Computed values

Within r2SCAN + SOC, hole-type charge carriers in In2GeTe4 (I-42m, no. 121) (remark: The undoped crystal's own electrons and holes change the coefficient by 10 μV/K or more up to 10¹⁹ per cm³ at 300 K, up to 10²⁰ at 600 K and up to 10²⁰ at 900 K, and the second set's often at heavier doping and lower temperature too. Those values, of which some even have their sign reversed, hang on the gap, and on giving electrons and holes the same relaxation time. r2SCAN usually makes a gap too narrow. HSE06 gives these bands a gap of 0.29 eV) is found to have a maximum power factor per unit relaxation time (PF/τ) at 300 K of 15 ×10¹⁰ W/(m K² s), a maximum power factor per unit relaxation time (PF/τ) at 600 K of 31 ×10¹⁰ W/(m K² s) and a maximum power factor per unit relaxation time (PF/τ) at 900 K of 39 ×10¹⁰ W/(m K² s).